Calculated properties

* ZrMnGe in No. 62, (210) surface plane: DFT (r2SCAN) surface energy 1.64 J/m^2
* SnGe2O6 in No. 15, (11-1) surface plane: DFT (r2SCAN) surface energy 0.91 J/m^2